Computed values

PBEsol predicts that intermetallic Y2FeNi in P4/mmm has a volume of the unit cell (Z = 1) of 73.94 Å³ and a volume per atom of 18.49 Å³. WC predicts that BaSrZn2SiGa in P3m1 has a volume of the unit cell of 150.4 Å³ and a number of formula units Z of 1. PBE predicts that cesium tantalum bromide (CsTaBr6) in R-3 has a volume of the unit cell (hexagonal axes) of 942.5 Å³ and a number of formula units Z of 3. r2SCAN+rVV10 gives cesium nickel palladium sulfide (Cs2Ni2PdS4) in Fmmm a volume of the unit cell of 871.6 Å³ and a number of atoms in the cell of 36. PET-OMat-S (machine-learned potential) gives orthorhombic BaSi2 in Pnma a volume of the unit cell (Z = 8) of 713.8 Å³ and a volume per atom of 29.74 Å³. PBEsol predicts that NaSbSe2 in R-3m has a volume of the unit cell (hexagonal axes, Z = 3) of 304.0 Å³ and a volume per atom of 25.34 Å³. PBEsol predicts that titanium platinum germanide (TiPtGe) in P63mc has a volume of the unit cell (Z = 2) of 94.98 Å³. r2SCAN gives Al7P2AsSb4 in R3m a volume of the unit cell (hexagonal axes) of 1085 Å³, a number of atoms in the cell of 42 and a volume per atom of 25.82 Å³.